Simulation summary

Within r2SCAN+rVV10, EuGdAuTe3 in No. 11 is found to have a calculated band gap of 0.00 eV.
Within HSEsol, ordered Ge0.875Si0.125 in No. 6 is found to have a calculated max. energy gap near EF of 0.464 eV and a calculated occupied-unoccupied gap of 0.464 eV.
InGeWO6 in No. 102 was studied in r2SCAN+U, where its modulus of elasticity in shear equals 112 GPa, its modulus of elasticity in tension equals 289 GPa, its Poisson's ratio (μ) equals 0.30, its mass density equals 7.80 g/cm3, its bulk modulus −V(∂P/∂V) equals 234 GPa and its elastic anisotropy index Aᵁ equals 0.93.
Within r²SCAN, AcPtAl4Si2 in No. 123 is found to have a calculated SOC-corrected band gap of 0.00 eV.
Within r²SCAN, HfTa(AsO4)3 in No. 161 is found to have an occupation n_4p per As atom of 1.1, a VBM-referenced center of mass of the occupied As 4p partial DOS of -4.70 eV, an occupation n_2p per O atom of 5.0 and a VBM-referenced center of mass of the occupied O 2p partial DOS of -2.25 eV.
Mg2V3S5 in No. 12 was studied in HSE, where its calculated minimum vertical gap between the valence and conduction bands equals 3.24 eV.
A 2D sheet of Hf2NbTe6 in No. 12 (2 layers) was studied in rVV10, where its vacuum work function equals 4.81 eV.
Ta3InC in Cmcm was studied in r²SCAN, where its ⟨V_Bader⟩(Ta) equals 16.1 Å³, its ⟨V_Bader⟩(In) equals 20.9 Å³ and its ⟨V_Bader⟩(C) equals 11.2 Å³.
Within r²SCAN, the YAlGe(010) surface in No. 63 (Y-terminated, with Ge beneath) is found to have a half the trace of the surface stress tensor (tensile positive) of 0.8 N/m.
Within r²SCAN, Ti2Si2AsSe in P4mm is found to have a C_abs/V of a small sphere in water (400–700 nm) of 8.9 μm²/μm³ and a C_abs/V of a small sphere in water (700–1350 nm) of 4.6 μm²/μm³.
MgZn2Sb2 in No. 164 was studied in r²SCAN, where its mass density equals 5.65 g/cm3, its energy relative to competing phases equals 20 meV atom⁻¹, its E_coh equals 2.14 eV atom⁻¹ and its D(EF) equals 0.11 per eV per atom.
Within r2SCAN+rVV10, BaGaBi2 in No. 123 is found to have a L* value of 87, a CIELAB a* of 0.00, a CIELAB yellow-blue coordinate b* of 2 and a chroma C* of 2.